Calculated properties

We ran MACE-MPA-0 (machine-learned potential) on YPtBi (space group F-43m) and found that its cell volume V is 305.8 Å³, its number of formula units Z is 4 and its volume per atom is 25.49 Å³.